Simulation summary

DFT (PBEsol) gives scandium(III) telluride (001) in Fddd (d_slab = 6.1 Å) a computed band gap of 0.48 eV.
HSE06 hybrid DFT predicts that InSnF7 in P21/c has a computed band gap of 5.70 eV.
PBEsol+DMFT predicts that MoPt2-type VNi2 has a largest lasting moment of a d shell in the paramagnet of 0.232 μB, a largest instantaneous moment of a d shell of 1.900 μB and a mass enhancement of the quasiparticles of 1.397.
r2SCAN meta-GGA predicts that Mg3Ir5B2 in P4/mbm has a resistivity times mean free path along worst axis of 25.1 ×10⁻¹⁶ Ω m².